With HSE06, we obtain for MnIn in P6/mmm (remark: without LO-TO splitting) a highest Γ-point phonon frequency of 231 cm-1.

Calculations on CaCuPN in P4/nmm with PBEsol (remark: without LO-TO splitting) yield a highest Γ-point phonon frequency of 957 cm-1.

With r2SCAN, we obtain for La2Rh4FeAs3 in P-4m2 (remark: without LO-TO splitting) a highest Γ-point phonon frequency of 253 cm-1.

Calculations on MgCd2S2Te in P3m1 (+3% biaxial strain in the (0001) plane) with r2SCAN (remark: without LO-TO splitting) yield a highest Γ-point phonon frequency of 295 cm-1.

Calculations on Rb2TeSe4 in C2/m with r2SCAN+rVV10 (remark: without LO-TO splitting) yield a highest Γ-point phonon frequency of 256 cm-1.

Calculations on CdAg2SnTe4 in I-42m (on the lattice of CuAg2SnTe4) with r2SCAN (remark: without LO-TO splitting) yield a highest Γ-point phonon frequency of 207 cm-1.

Calculations on Zn2AlO2N in Cmc21 with r2SCANh (remark: without LO-TO splitting) yield a highest Γ-point phonon frequency of 789 cm-1.

Calculations on InHBr2 in P63/mmc with rVV10 (remark: without LO-TO splitting) yield a highest Γ-point phonon frequency of 868 cm-1.

Calculations on Hf4SeS in P-6m2 with PET-MAD-S 1.6 (machine-learned potential) (remark: without LO-TO splitting) yield a highest Γ-point phonon frequency of 311 cm-1.

With r2SCAN, we obtain for SrSnS3 in C2/m (remark: without LO-TO splitting) a highest Γ-point phonon frequency of 357 cm-1.

Calculations on TaMoIrRh in Pmmm with HSE06 (remark: without LO-TO splitting) yield a highest Γ-point phonon frequency of 222 cm-1.

Calculations on Nb7B4C4 in Immm with r2SCAN (remark: without LO-TO splitting) yield a highest Γ-point phonon frequency of 743 cm-1.

Calculations on CsNaSe in P4/nmm with r2SCAN+rVV10 (remark: without LO-TO splitting) yield a highest Γ-point phonon frequency of 195 cm-1.

With PET-MAD-S 1.6 (machine-learned potential), we obtain for CsRbAu2Cl2F4 in Cm (remark: without LO-TO splitting) a highest Γ-point phonon frequency of 583 cm-1.

Calculations on MnPb4 in Im-3m with MACE-MPA-0 (machine-learned potential) (remark: without LO-TO splitting) yield a highest Γ-point phonon frequency of 119 cm-1.

Calculations on SrAl2O4 in P6122 with r2SCAN (remark: has imaginary modes; without LO-TO splitting) yield a highest Γ-point phonon frequency of 937 cm-1.